When Ba₂PtZn₆Al [R3̄m] is calculated with DFT-r2SCAN, the number of 5p electrons per barium atom in filled states is 6.0, the mean energy of the filled barium 5p states measured from the Fermi level is -14.09 eV, the number of 5d electrons per platinum atom in filled states is 9.4, the mean energy of the filled platinum 5d states measured from the Fermi level is -3.58 eV, the number of 3d electrons per zinc atom in filled states is 10 and the mean energy of the filled zinc 3d states measured from the Fermi level is -7.52 eV.
We ran r2SCAN+U on CrSb₃(PO₄)₆ [R3] and found that its G is 51.4 GPa, its E is 125 GPa, its ν is 0.21, its calculated density is 3.71 g/cm3, its hydrostatic bulk modulus is 72.4 GPa and its universal anisotropy factor AU is 0.52.
We ran r2SCAN+rVV10 on cubic ZrN(100) on tetragonal Nb₅Se₄(110) and found that its work of separation is 1.55 J/m^2, its smallest cross-interface atomic separation is 2.34 Å and its contact potential is -1.59 eV.
When KAgC₂ [P4/mmm] (biaxial ε∥ = -0.75%, (110) plane) is calculated with DFT-PBEsol, the lowest optical phonon frequency at Γ (imaginary shown as negative) is 63.08 cm⁻¹.